Computed values

[r2SCAN] Pd2CuGe in #63: elastic tensor component C44 = 40.1 GPa, elastic tensor component C55 = 51.0 GPa, elastic tensor component C66 = 35.4 GPa
[PBEsol] ScIrAg6 in #225, using the ScIrRh6 cell parameters: computed bandgap = 0.00 eV
[r2SCAN] Y6Pt2N in #14: free-carrier plasma frequency = 1.69 eV, rms band velocity at the Fermi level = 1.58 ×10⁵ m/s, λ × ρ0 = 29.5 ×10⁻¹⁶ Ω m², minimum plasma frequency = 1.58 eV, Drude plasma energy (maximum over directions) = 1.81 eV, electrical resistivity times electron mean free path (ρ·λ) for transport along the best axis = 24.7 ×10⁻¹⁶ Ω m²
[optB88-vdW] β-CrPO4 in Cmcm, no spin (remark: doubtful: it includes the strain energy of another functional's geometry): total energy with respect to the ferromagnetically initialized calculation = 1394 meV per Cr atom
[r2SCAN] Ba2Zr3O8 in #12: ρ = 5.183 g/cm^3, average nearest-neighbor distance ⟨dNN⟩ = 2.163 Å, unit cell dimension a = 12.54 Å, b-axis length = 6.633 Å, lattice parameter c = 5.566 Å, conventional unit cell angle β = 110.6 degrees
[r2SCAN+rVV10] C8H8BF2LiN2O4 in P21/m: ratio of bulk to shear moduli (K/G) = 2.28, longitudinal sound velocity vL = 4.00 km s⁻¹, shear sound velocity = 2.10 km s⁻¹, vm = 2.35 km s⁻¹, TD = 325 K, minimum phonon thermal conductivity = 0.98 W m-1 K-1
[r2SCAN] Sr2MgAu3Sn4 in #115: resistivity × MFP, worst axis = 28.7 ×10⁻¹⁶ Ω m²
[TPSS] SrCaTi2O6 in #121 (remark: doubtful: it includes the strain energy of another functional's geometry): E_form = -3.20 eV/atom
[r2SCAN + SOC] CaSnF6 in #148, free carriers (electrons): Seebeck coefficient at 900 K and a carrier concentration of 1e+18 cm⁻³ = -599 μV/K, Seebeck coefficient at 900 K and a carrier concentration of 1e+19 cm⁻³ = -402 μV/K, Seebeck coefficient at 900 K and a carrier concentration of 1e+20 cm⁻³ = -212 μV/K, Seebeck coefficient at 900 K and a carrier concentration of 1e+21 cm⁻³ = -67 μV/K
[r2SCAN with HSE06 band edges] BaMgAsF in #129, Cr atom occupying a Mg lattice site (Cr_Mg), defect formation energy minimized over growth conditions: defect formation energy at the valence band maximum (q = +1) = -0.30 eV, defect formation energy at the valence band maximum (q = 0) = 0.50 eV, defect formation energy at the valence band maximum (q = -1) = 1.81 eV
[r2SCAN+rVV10] C3H5NO2SZn in #19, neutral N vacancy (V_N), in the nitrogen-rich limit: formation energy = 3.31 eV
[r2SCAN] Gd3CuGeS7 in #173: magnetic moment per atom = 0.58 μ_B/atom
[r2SCAN] Mg3ZnSe4(110) slab in #31: surface energy = 0.46 J/m^2
[r2SCAN] Ca2InGe in #38: electric field gradient Vzz at In = -5.64 ×10²¹ V/m², asymmetry parameter η of the In EFG tensor = 0.14, size of the In NMR quadrupolar coupling CQ = 105 MHz, highest NQR transition frequency for In = 17.5 MHz, electric field gradient Vzz at Ge = -4.04 ×10²¹ V/m², asymmetry parameter η of the Ge EFG tensor = 0.65
[r2SCAN+rVV10] CaY2Te2Se2 in #10, evaluated at temperature T = 300 K: 50% thermal conductivity accumulation frequency = 49 1/cm, 90% thermal conductivity accumulation frequency = 118 1/cm
[r2SCAN] Mn2CoZnN in #123: N 2p orbital occupancy per atom = 4.4, centroid of the occupied N 2p PDOS (EF = 0) = -6.50 eV
[r2SCAN + SOC] CaS2O6 in #146: spin splitting of the valence band = 0.00 meV, conduction-band spin splitting Δc = 0.00 meV
[r2SCAN] La2PdPtGe4 in #38: ε′(633 nm) = 0.67, Im(ε) at 633 nm = 15
[r2SCAN] BaCaLa2Pt in #123: L* = 79, colour parameter a* = 1, b* = 3, CIELAB chroma C* = 3
[HSE06] Ba3Al4O9 in P-1, Ti on Al's site, site 2i at 0.26 0.72 0.43 (remark: further charges may be stable): charge-state transition level (+1/0) referenced to the VBM = 4.47 eV, charge-state transition level (+1/0) under the CBM = 0.95 eV
[r2SCAN] Sc2Pt4ZnSi3 in #115: average Bader charge of Sc = 1.70 e, average Bader charge of Pt = -1.69 e, average Bader charge of Zn = 0.44 e, average Bader charge of Si = 0.98 e
[PET-OMat-S (machine-learned potential)] CaMn2Sn2 in #139 (remark: not the ground state; doubtful: it relaxed to a cell whose proportions differ from the given one's by over 8%; without LO-TO splitting): highest optical phonon frequency at Γ = 203 1/cm
[r2SCAN] Nb2Si2O8(SO4) in #9 (remark: signs depend on the cell's orientation): 11 component of the linear electro-optic tensor r = 1.62 pm/V, 23 component of the linear electro-optic tensor r = 1.53 pm/V, 42 component of the linear electro-optic tensor r = 1.20 pm/V, 33 component of the linear electro-optic tensor r = 1.01 pm/V, 13 component of the linear electro-optic tensor r = -0.82 pm/V, 31 component of the linear electro-optic tensor r = 0.65 pm/V
[r2SCAN with HSE06 band edges] Hf3GeO8 in #121, Ge interstitial (Ge_i), defect formation energy minimized over growth conditions (remark: further charges may be stable): formation energy (EF = Eg/2) = 6.12 eV
[r2SCAN] Co2B in #140: magnetic moment per atom = 0.89 μ_B/atom; vs measured: saturation moment per atom 0.507 μB (printed per 3d atom)
[r2SCAN shifted to the HSE06 gap + SOC] Ca2PbCdCl8 in #10: static index of refraction (electronic only) = 1.83, optical permittivity ε_opt = 3.35, refractive index at 589 nm = 1.87, Δn (long-wavelength limit) = 0.055, 589 nm birefringence = 0.061, Abbe no. = 26
[rVV10] W2S3Te in #156, +1% [11-20] uniaxial strain: lowest optical phonon frequency at Γ (imaginary shown as negative) = 22.79 1/cm
[WC] MgZrFeGe2 in #12: density of states N(E) averaged over approximately EF ± 0.2 eV = 0.685 states/eV per atom
[r2SCAN] Ba2Ag5Ga3 in #115: ε″ (interband, 0.5 eV) = 49, ε″ (interband, 0.75 eV) = 51, ε″ (interband, 1 eV) = 40, ε″ (interband, 1.25 eV) = 29, ε″ (interband, 1.5 eV) = 28, ε″ (interband, 2 eV) = 15
[r2SCAN+rVV10] TlCu2ICl2 in #11: dNN(Cu–Cl) = 2.35 Å, dNN(Cu–I) = 2.64 Å, dNN(Tl–Cl) = 3.07 Å
[HSE06 + SOC] La2Cu2O2SeS in #99, p-type conduction: Seebeck coefficient at room temperature and a carrier concentration of 1e+18 cm⁻³ = 514 μV/K, Seebeck coefficient at room temperature and a carrier concentration of 1e+19 cm⁻³ = 322 μV/K, Seebeck coefficient at room temperature and a carrier concentration of 1e+20 cm⁻³ = 164 μV/K, Seebeck coefficient at room temperature and a carrier concentration of 1e+21 cm⁻³ = 59 μV/K
[r2SCAN] La2ZrRh4As3 in #115: electric field gradient Vzz at La = 3.42 ×10²¹ V/m², asymmetry parameter η of the La EFG tensor = 0.60, size of the La NMR quadrupolar coupling CQ = 17.0 MHz, highest NQR transition frequency for La = 3.51 MHz, electric field gradient Vzz at Zr = 5.82 ×10²¹ V/m², asymmetry parameter η of the Zr EFG tensor = 0.00